Ru2MoHf3 (P4/mmm, no. 123) by DFT (PBEsol) → lowest optical phonon at the zone centre (negative if imaginary) 75.65 cm⁻¹, resistivity from phonons at 300 K (in the basal plane) 11.06 μΩ cm, resistivity from phonons at 300 K (along c) 16.25 μΩ cm, electron-phonon coupling constant λ 0.365, electrons' mean free path at 300 K 10.02 nm
ordered LiCl0.75Br0.25 (Pm-3m, no. 221), +2.4% equibiaxial strain in (001), other strain components zero by DFT (PBEsol) → lowest optical phonon at the zone centre (negative if imaginary) 80.30 cm⁻¹
CaAl2Se4 (I-4) by r2SCAN meta-GGA → lowest optical phonon at the zone centre (negative if imaginary) 76.53 cm⁻¹, mean electronic relative permittivity 5.005, long-wavelength refractive index (mean over directions) 2.237, birefringence (extraordinary less ordinary index) -0.066
Sr2SI2 (R-3m, no. 166) by PET-OMAD-S+D3(BJ) (machine-learned potential) → lowest optical phonon at the zone centre (negative if imaginary) 49.65 cm⁻¹
La3Bi6SbAs2 (C2/m), -0.5% biaxial strain in the (010) plane by PET-OMat-S (machine-learned potential) (remark: doubtful: it relaxed to a cell whose proportions differ from the given one's by over 8%) → lowest optical phonon at the zone centre (negative if imaginary) 17.22 cm⁻¹
AgPdLu2 (P4/mmm, no. 123), lattice fixed to that of Sc2PdAg by HSE06 hybrid DFT → lowest optical phonon at the zone centre (negative if imaginary) 82.83 cm⁻¹
TiZrSi2O8 (C222, no. 21) by DFT (PBEsol) → lowest optical phonon at the zone centre (negative if imaginary) 119.7 cm⁻¹, mean lattice thermal conductivity at 300 K 6.908 W/(m K), mean lattice thermal conductivity at 300 K with a single isotope of each element 6.931 W/(m K)
AuZr2Sc2 (I4/mmm, no. 139) by MACE-MPA-0 (machine-learned potential) → lowest optical phonon at the zone centre (negative if imaginary) 64.94 cm⁻¹
AuPd3 (I4/mmm, no. 139), biaxial ε_∥ = -2.25%, (100) plane by EAM (force field) → lowest optical phonon at the zone centre (negative if imaginary) 107.9 cm⁻¹
TiHfN2S (I4mm, no. 107), biaxial ε_∥ = +0.5%, (001) plane by DFT (PBEsol) → lowest optical phonon at the zone centre (negative if imaginary) 63.00 cm⁻¹
SrPbTeO6 (P312), +4.5% shear strain between [0001] and [11-20] by r2SCAN meta-GGA → lowest optical phonon at the zone centre (negative if imaginary) 87.81 cm⁻¹, mean electronic relative permittivity 3.625, long-wavelength refractive index (mean over directions) 1.904
BeZnS2 (Pmc21) by r2SCAN meta-GGA → lowest optical phonon at the zone centre (negative if imaginary) 83.17 cm⁻¹, mean lattice thermal conductivity at 300 K 22.69 W/(m K), mean lattice thermal conductivity at 300 K with a single isotope of each element 24.13 W/(m K)